Computed values

Crystal & Symmetry & Theory & Volume of the unit cell [Å³] & Number of atoms in the cell \\
\hline
NaAuZn2Sn & I4mm & AM05 & 203.4 & 10 \\